| compound | symmetry | functional | intensity reflection coefficient at 450 nm [%] | intensity reflection coefficient at 550 nm [%] | intensity reflection coefficient at 633 nm [%] | intensity reflection coefficient at 650 nm [%] |
|---|---|---|---|---|---|---|
| LaSeS | No. 139 | r²SCAN | 16 | 29 | 54 | 56 |
| Ta3Nb2W4 | C2/m | r²SCAN | 52 | 55 | 57 | 57 |
| Mg<sub>2</sub>PtBi | No. 123 | r²SCAN | 68 | 80 | 81 | 81 |
| ZrAu<sub>6</sub>Zn | No. 12 | r²SCAN | 57 | 56 | 59 | 59 |
| AgTa<sub>4</sub>S<sub>8</sub> | No. 194 | r²SCAN | 29 | 25 | 23 | 22 |
| Sc6P2OS3 | C2/m | r²SCAN | 23 | 18 | 29 | 34 |
| SrMgPd | No. 62 | r²SCAN | 53 | 62 | 65 | 65 |
| Cu<sub>2</sub>Zn | No. 65 | r²SCAN | 44 | 76 | 93 | 94 |
| L12 MnPd<sub>3</sub> | - | r²SCAN | 61 | 61 | 57 | 58 |
| MgRh<sub>6</sub>Al<sub>5</sub> | No. 71 | r²SCAN | 48 | 50 | 51 | 52 |
| Cu<sub>2</sub>Si | No. 189 | r²SCAN | 63 | 61 | 59 | 60 |
| Cs<sub>2</sub>AgAuCl<sub>6</sub> | No. 225 | r²SCAN+rVV10 | 4 | 9 | 22 | 24 |
| Pd<sub>6</sub>CuZn<sub>5</sub> | No. 65 | r²SCAN | 52 | 56 | 60 | 61 |
| HfTiCAs | P-3m1 | r²SCAN | 43 | 45 | 43 | 44 |
| Mg2Ag5Ga5 | C2/m | r²SCAN | 76 | 77 | 77 | 78 |
| In<sub>5</sub>Sn<sub>7</sub> | No. 25 | r²SCAN | 88 | 88 | 87 | 87 |
| Ni<sub>2</sub>CuSi<sub>4</sub> | No. 166 | r²SCAN | 48 | 50 | 47 | 48 |
| MgZrZn<sub>10</sub> | No. 47 | r²SCAN | 60 | 57 | 58 | 58 |
| Ir5Pt | Cmmm | r²SCAN | 75 | 75 | 75 | 76 |
| Ti<sub>5</sub>Ru<sub>4</sub>Zn | No. 123 | r²SCAN | 60 | 58 | 58 | 57 |
| Mg<sub>2</sub>Rh<sub>6</sub>N | No. 225 | r²SCAN | 50 | 58 | 73 | 75 |
| Ca<sub>2</sub>TiIr<sub>4</sub>Ge<sub>3</sub> | No. 115 | r²SCAN | 47 | 44 | 52 | 52 |
| Ca2Rh5Ga2Ge | P4/mbm | r²SCAN | 44 | 51 | 52 | 52 |
| TiTa<sub>3</sub>C<sub>4</sub> | No. 221 | r²SCAN | 30 | 37 | 50 | 53 |
| Y<sub>2</sub>MgCu<sub>2</sub> | No. 127 | r²SCAN | 52 | 54 | 55 | 57 |
| CaNi<sub>6</sub>Sn<sub>6</sub> | No. 71 | r²SCAN | 48 | 47 | 48 | 47 |
| La<sub>4</sub>ON<sub>3</sub> | No. 221 | r²SCAN | 18 | 18 | 16 | 15 |
| Yb<sub>2</sub>InGe<sub>2</sub> | No. 127 | r²SCAN | 52 | 50 | 51 | 52 |
| Sc<sub>2</sub>PdAu | No. 225 | r²SCAN | 23 | 34 | 57 | 59 |
| rock salt MnN | No. 225 | r²SCAN | 40 | 53 | 63 | 65 |
| Ca<sub>3</sub>Pd<sub>2</sub>Ge<sub>4</sub> | No. 12 | r²SCAN | 48 | 44 | 48 | 48 |
| Pd<sub>12</sub>GeBi<sub>3</sub> | No. 123 | r²SCAN | 65 | 67 | 66 | 66 |